When Sr2NiZn [R3m] is calculated with r²SCAN+rVV10, the VLT (10 nm film) is 43 %, the spectral width of the hyperbolic regime is 0.00 eV and the average interband ε₂ between 800 and 2500 nm is 25.

When La3Mg2Ag [P4/mmm] is calculated with r²SCAN, the VLT (10 nm film) is 30 %, the spectral width of the hyperbolic regime is 0.00 eV and the average interband ε₂ between 800 and 2500 nm is 34.

When La3Ta2As2N4 [I4/mmm] is calculated with r²SCAN, the VLT (10 nm film) is 33 %, the spectral width of the hyperbolic regime is 0.36 eV and the average interband ε₂ between 800 and 2500 nm is 2.6.

We ran r²SCAN+rVV10 on Rb8PaO6 [R-3] and found that its VLT (10 nm film) is 86 %, its spectral width of the hyperbolic regime is 0.62 eV and its average interband ε₂ between 800 and 2500 nm is 0.09.

We ran r²SCAN on Sr2NiCu3As4 [P-4m2] and found that its VLT (10 nm film) is 60 %, its spectral width of the hyperbolic regime is 0.29 eV and its average interband ε₂ between 800 and 2500 nm is 29.

We ran r²SCAN on Sc2MgAl [Fm-3m] and found that its VLT (10 nm film) is 23 % and its average interband ε₂ between 800 and 2500 nm is 28.

When Hf3ZrN4 [P63/mmc] is calculated with r²SCAN, the VLT (10 nm film) is 39 %, the spectral width of the hyperbolic regime is 0.00 eV and the average interband ε₂ between 800 and 2500 nm is 62.